We ran r2SCAN on Ti6CrGa5 (Immm) and found that its ω_p is 2.20 eV, its v_F,rms is 2.34 ×10⁵ m/s, its ρλ is 26.1 ×10⁻¹⁶ Ω m², its minimum unscreened plasma frequency is 1.85 eV, its largest principal value of ω_p is 2.47 eV and its ρ × λ (best axis) is 21.3 ×10⁻¹⁶ Ω m².